First-principles data

formula	symmetry	functional	magnetic moment per formula unit [μB]
AlNb4Te4Se4	F-43m	r²SCAN+rVV10	1.00